{"formula": "Zn₂TeSe(001)", "sg": "I-42d", "case": "terminated by half a layer of Zn over TeSe, from the bulk band edges", "xc": "r²SCAN+rVV10", "surface electron affinity (EA) [eV]": 3.58}
{"formula": "rhombohedral BaBiO3", "sg": "R-3", "case": "+1.6% uniaxial strain along [0001]", "xc": "LDA", "mean density of states in a window of roughly ±0.2 eV centred on EF [states/eV per atom]": 0.079, "strain energy [meV per atom]": 1.450, "longitudinal stress in uniaxial tension (+) or compression (−) [GPa]": 1.947}
{"formula": "MgNiB₂O₆(10-14)", "sg": "R-3", "case": "no spin", "xc": "r²SCAN+U", "VBM depth below vacuum [eV]": 7.69}
{"formula": "YSc2Ru2", "sg": "P4/mbm", "xc": "r2SCAN", "average volume of yttrium atoms by Bader partitioning [Å³]": 17.6, "average volume of scandium atoms by Bader partitioning [Å³]": 11.2, "average volume of ruthenium atoms by Bader partitioning [Å³]": 28.3}
{"formula": "SnAgRh₂", "sg": "Fm-3m", "xc": "PBEsol", "room-temperature resistivity [μΩ·cm]": 5.6}
{"formula": "fcc platinum (111) on top of tetragonal germanium dioxide (100)", "xc": "r²SCAN+rVV10", "shortest film–substrate distance [Å]": 2.12, "interface dipole potential step ΔV [eV]": -0.740}
{"formula": "Ga₄In₃P₆As", "sg": "R3m", "xc": "HSE06", "calculated direct gap Eg,dir [eV]": 1.529}
{"formula": "CaBa₃P₂Br₂", "sg": "Cm", "xc": "r²SCAN+rVV10", "shortest Ca–P bond length [Å]": 2.89, "shortest Ba–P bond length [Å]": 3.12, "shortest Ba–Br bond length [Å]": 3.38, "shortest Ca–Br bond length [Å]": 3.38}
{"formula": "IrSF", "sg": "P3m1", "xc": "r²SCAN+rVV10 and r²SCAN", "hole Fröhlich parameter αh": 0.850, "polaron binding energy Ep (holes) [meV]": 36, "hole polaron effective mass [mₑ]": 1.2, "mean polar LO phonon energy [meV]": 42}
{"formula": "AlMo₂Ge₃", "sg": "P1", "xc": "PBEsol+DMFT at 600 K with a fixed double counting", "percentage of magnetic-ion-derived states at the poorer edge of the DMFT gap Eg, reported as 0 if Eg is zero or set by a wide band [%]": 0.00}
{"formula": "GaTaOBr4", "sg": "C2", "xc": "r²SCAN+rVV10 shifted to the HSE06 gap", "refractive index nb at 589 nm": 2.45, "n(589 nm) for E ⊥ bc": 2.47, "refractive index along the c axis at 589 nm": 2.94}
{"formula": "bismuth (0001)/molybdenum monoboride (112) interface", "xc": "r²SCAN+rVV10", "ideal work of separation [J m⁻²]": 1.06, "wetting angle θ [degrees]": 0, "metal–substrate distance [Å]": 2.18}
{"formula": "GaRhNiHf", "sg": "F-43m", "xc": "r2SCAN", "shortest Hf–Ni bond length [Å]": 2.67, "shortest Hf–Rh bond length [Å]": 2.67, "shortest Ni–Ga bond length [Å]": 2.67}
{"formula": "K₂PbNiN₆O₁₂", "sg": "Fm-3", "xc": "r²SCAN+U", "K root mean square displacement (1D RMSD) at 298 K [Å]": 0.194, "Pb root mean square displacement (1D RMSD) at 298 K [Å]": 0.103, "Ni root mean square displacement (1D RMSD) at 298 K [Å]": 0.094, "N root mean square displacement (1D RMSD) at 298 K [Å]": 0.117, "O root mean square displacement (1D RMSD) at 298 K [Å]": 0.154}
{"formula": "YGaTeO6", "sg": "P-31c", "xc": "r²SCAN+SOC", "VB spin splitting [meV]": 0.00, "valence-band spin-splitting coefficient α [eV Å]": 0.00, "conduction-band spin splitting Δc [meV]": 0.00, "linear spin-splitting coefficient of the conduction band [eV Å]": 0.00}
{"formula": "Mo₂Nb", "sg": "Fmmm", "xc": "PBEsol+DMFT", "calculated bandgap [eV]": 0.00}